Computed values

Nd2Ge2O7 (neodymium pyrogermanate) (Fd-3m) / DFT-r2SCAN / conventional cell volume (Z = 8): 1050 Å³
ordered Ba0.5Sr0.5ZrO3 (P4/mmm) / DFT (LDA) / conventional cell volume: 140.0 Å³ / number of atoms in the cell: 10
Ti6InBi (P-6m2) / r²SCAN+SOC / conventional cell volume (8 atoms): 145.8 Å³
Cd3Zn3Se2Te4 (P3m1) / Stillinger-Weber (force field) / conventional cell volume: 346.7 Å³ / number of formula units Z: 1
PtCuBe2 (P4/mmm) / DFT-r2SCAN / conventional cell volume: 42.20 Å³ / number of formula units Z: 1
CsRbH2Br3Cl (C2) / SCAN+rVV10 / conventional cell volume (Z = 2): 491.3 Å³
NaLi2MoO3F3 (R3) / DFT-r2SCAN / conventional cell volume (hexagonal axes, Z = 3): 331.5 Å³ / volume per atom: 11.05 Å³
NaGeVO5 (C2/c) / DFT-r2SCAN / conventional cell volume (32 atoms): 367.4 Å³
rocksaline MgMoN2 / DFT-r2SCAN / conventional cell volume: 77.12 Å³ / number of atoms in the cell: 8 / volume per atom: 9.640 Å³
Zr2Br3Cl3 (Pmmn) / r²SCAN+rVV10 / conventional cell volume (16 atoms): 460.2 Å³
NaCa2HgF8 (Pmmm) / DFT-r2SCAN / conventional cell volume (12 atoms): 162.5 Å³
Ba(VO)2(PO4)2 (P2_1/c) / r²SCAN+U / conventional cell volume (60 atoms): 784.2 Å³ / volume per atom: 13.07 Å³